DFT results

Crystal; Space group; System; Method; Result
Rb2Pd2Hg; R-3m, #166; -; r2SCAN+rVV10; "bare Drude plasma energy 4.12 eV; lowest bare plasma energy over all polarisations 2.63 eV; lowest bulk plasmon energy 5.02 eV; localised surface plasmon Q factor (−ε1/ε2) for 633 nm light 0.53; absorptance averaged over the solar spectrum in the opaque limit 47 %; daylight transmission at 10 nm thickness 66 %"
ZrRe3N6; P63/mcm, #193; -; DFT-r2SCAN; bulk modulus B0 242 GPa
ordered In0.25Ga0.75N; P3m1, #156; hole transport; HSE06 with spin–orbit coupling; "thermopower at 300 K for a doping level of 1e+18 cm⁻³ 625 μV/K; thermopower at 300 K for a doping level of 1e+19 cm⁻³ 427 μV/K; thermopower at 300 K for a doping level of 1e+20 cm⁻³ 233 μV/K; thermopower at 300 K for a doping level of 1e+21 cm⁻³ 52 μV/K"
ordered Au3In0.5Al0.5; C2/m, #12; -; DFT-r2SCAN; "zz component of the In electric-field-gradient tensor in its principal axis system -3.20 ×10²¹ V/m²; asymmetry parameter η of the In EFG tensor 0.26; In quadrupolar coupling constant CQ (absolute value) 59.7 MHz; maximum indium nuclear quadrupole resonance (NQR) frequency 9.89 MHz; zz component of the Al electric-field-gradient tensor in its principal axis system -3.53 ×10²¹ V/m²; asymmetry parameter η of the Al EFG tensor 0.45"
CuHgMn2O6; C2/m, #12; -; r2SCAN+U; volume per atom 14.3 Å^3/atom
Ni3GaAl2; P4/mmm, #123; -; DFT-r2SCAN; "minimum Ni–Al interatomic distance 2.48 Å; minimum Ni–Ga interatomic distance 2.49 Å"
Dy5Au2Sb; I4/mcm, #140; -; DFT-r2SCAN; "Dy 5d partial density of states at the Fermi level per eV per Dy atom 0.88; Au 5d partial density of states at the Fermi level per eV per Au atom 0.076; Sb 5s partial density of states at the Fermi level per eV per Sb atom 0.017; Sb 5p partial density of states at the Fermi level per eV per Sb atom 0.16"
cobalt diphosphide; P21/c, #14; -; DFT-r2SCAN; highest polar LO phonon frequency 490 cm⁻¹
La2NiPd3As4; P-4m2, #115; -; DFT-r2SCAN; E_f -0.95 eV atom⁻¹
LaAu3Sc4O12; Im-3, #204; calculated at 600 K; DFT-r2SCAN; "median heat-carrier MFP 43 nm; median phonon group velocity (heat-carrying modes) 3.2 km/s; median phonon lifetime (heat-carrying modes) 15 ps"
BaSrAgSn; F-43m, #216; -; DFT-r2SCAN; "per-atom electron population of the occupied Sn(5p) states 4.0; centroid of the occupied Sn 5p PDOS (EF = 0) -0.86 eV"
L21 Pd2ZrSn; -; with r2SCAN cell and atomic positions; RPA; energy required to separate the solid into free neutral atoms 4.93 eV atom⁻¹
lead bismuth oxyiodide; I4mm, #107; -; MACE-MPA-0 (machine-learned potential); E_f -1.26 eV atom⁻¹
CaIr2Zn5; Immm, #71; -; DFT-r2SCAN; "unscreened plasma frequency 4.81 eV; √⟨v_F²⟩ 6.87 ×10⁵ m/s; figure of merit ρ0λ 15.5 ×10⁻¹⁶ Ω m²; minimum plasma frequency 4.74 eV; maximum plasma energy ħω_p 4.94 eV; resistivity–mean free path product along the best axis 15.3 ×10⁻¹⁶ Ω m²"
Y3Co2Ag; P4/mmm, #123; -; r2SCAN with spin–orbit coupling; "μ_orb of Co (spins ∥ c) 0.053 μ_B; orbital magnetic moment of cobalt with spins along the a axis 0.055 μ_B"
P-3c1 Mg4Nb2O9(0001)/P42/nmc ZrO2(001); -; -; r2SCAN+rVV10; "work of separation W_sep 1.14 J/m²; shortest interatomic distance across the interface 1.93 Å; interface dipole barrier -1.77 eV"
cubic scandia; -; complex of substitutional fluorine on the oxygen site and substitutional aluminum on the scandium site; PBE0; "trap level Et − Ev (+/0) 5.74 eV; trap level Et − Ev (0/−) 5.79 eV"
h-BN; P63/mmc; -; r2SCAN+rVV10; lowest Γ-point phonon frequency excluding acoustic modes (imaginary reported as negative) 52.26 cm⁻¹
NaWBr6; C2/c, #15; -; r2SCAN+U+rVV10; "average volume of sodium atoms by Bader partitioning 10.8 Å³; average volume of tungsten atoms by Bader partitioning 13.3 Å³; average volume of bromine atoms by Bader partitioning 35.8 Å³"
Ba6AsN; C2/m, #12; -; r2SCAN+rVV10; vertical distance between the top and bottom atoms of a layer 3.99 Å
potassium hexabromoosmate(IV); C2/m, #12; -; r2SCAN+rVV10; net magnetization 0.00 μB/atom
LaBiO4; P21/c, #14; -; DFT-r2SCAN; "mean vibrational wavenumber of the La sublattice 133 cm⁻¹; mean vibrational wavenumber of the Bi sublattice 154 cm⁻¹; mean vibrational wavenumber of the O sublattice 375 cm⁻¹"
Ta2Cr4Si5; Ibam; -; DFT-r2SCAN; "largest site-resolved magnetic moment 1.65 μ_B; saturation magnetization 0.00 T; spin polarization ratio at the Fermi energy (absolute value) 0.00 %; ferromagnetic stabilization energy relative to the lowest competing magnetic order -12 meV per magnetic atom"
ordered Ba0.8Sr0.2Te; R-3m, #166; hole transport; HSE06 with spin–orbit coupling; "thermopower at 900 K for a doping level of 1e+18 cm⁻³ 612 μV/K; thermopower at 900 K for a doping level of 1e+19 cm⁻³ 415 μV/K; thermopower at 900 K for a doping level of 1e+20 cm⁻³ 225 μV/K; thermopower at 900 K for a doping level of 1e+21 cm⁻³ 102 μV/K"